Computed values

orthorhombic ScSnSeSCl (Pnma, No. 62), no spin by PBE → volume 27.4 Å³ per atom